First-principles data

When CaZnO2 (space group #123) is calculated with OFR2, the cell volume is 48.59 Å³ and the number of formula units Z is 1.
We ran r2SCAN+U on BaCaCrF7 (space group #13) and found that its cell volume V is 559.2 Å³ and its number of atoms in the cell is 40.